Calculated properties

In2Ge2ScGaTe6 (C2) | GGA-PBEsol (remark: doubtful: the cell and its end members may not have kept one structure) | energy of mixing from InGeGaTe3 and InGeScTe3 in the Imm2 structure: -4.438 meV/atom